| Formula | Space group | Case | Theory | Calculated band gap [eV] | measured |
|---|---|---|---|---|---|
| W4Cu3 | #191 | on the lattice of Nb4Cu3 | HSE06 hybrid DFT | 0.00 | - |
| kotoite-type Mg3(BO3)2 | - | - | HSE06 hybrid DFT | 7.26 | - |
| AgAl2S3Br | Cm | - | r²SCANh | 3.33 | - |
| ordered Mg0.5Zn0.5Se | #160 | - | GW (G₀W₀@r²SCAN) | 3.35 | - |
| BaTiO3 | C2/c | - | r²SCAN+D3(BJ)-ATM | 4.60 | BaTiO3 (perovskite, P4mm): band gap 3.3 eV (approximate) |
| C16H28N2NiO10S4 | #2 | - | HSE06 hybrid DFT | 2.32 | - |
| HfMoC | P31m | - | HSE06 hybrid DFT | 0.00 | - |
| GeS2 | #14 | on the lattice of SiS2 | evGW@r²SCAN | 3.83 | unstrained GeS2 (phase not stated): band gap 3.4 eV |
| Ni7Ga | #139 | - | r2SCAN meta-GGA | 0.00 | - |
| CuGaSe2 | #156 | - | r2SCAN meta-GGA | 0.00 | CuGaSe2 (chalcopyrite, I-42d): band gap 1.63 eV (298 K, one of two listed values) |
| BaPdZnAl | #160 | - | DFT (PBEsol) | 0.00 | - |
| TaNi2 | #65 | on the lattice of TaRh2 | HSE12 | 0.00 | - |
| VCoSb | F-43m | - | r2SCAN meta-GGA | 0.00 | - |
| Hg2As3Br(110) slab | #15 | 12.1 Å film | HISS | 1.84 | - |
| PbFeO4 | #13 | - | HSE06 hybrid DFT | 1.33 | - |
| Ge3Sn3S2Se4 | #164 | - | r2SCAN meta-GGA | 0.00 | - |